Calculations on YNi₃ZnB [P6/mmm] with r2SCAN yield an elastic modulus c11 of 249 GPa, an elastic modulus c12 of 109 GPa, an elastic modulus c13 of 91.5 GPa, an elastic modulus c33 of 305 GPa and an elastic modulus c44 of 64.2 GPa. With r2SCAN, we obtain for MgMnIn₄S₈ [R3m] an elastic modulus c11 of 123 GPa, an elastic modulus c12 of 56.8 GPa, an elastic modulus c13 of 45.5 GPa, an elastic modulus c33 of 118 GPa, an elastic modulus c44 of 22.6 GPa and an elastic modulus c14 of 12.3 GPa. With r2SCAN, we obtain for Mn₃Sc₃S₈ [C2/m] an elastic modulus c44 of 25.5 GPa, an elastic modulus c55 of 27.1 GPa, an elastic modulus c66 of 26.8 GPa, an elastic modulus c15 of -7.9 GPa, an elastic modulus c25 of 7.7 GPa and an elastic modulus c35 of 1.4 GPa. With r2SCAN, we obtain for AgBO₂ [Cc] an elastic modulus c11 of 14.7 GPa, an elastic modulus c12 of 17.2 GPa, an elastic modulus c13 of 23.8 GPa, an elastic modulus c22 of 55.6 GPa, an elastic modulus c23 of 24.4 GPa and an elastic modulus c33 of 151 GPa.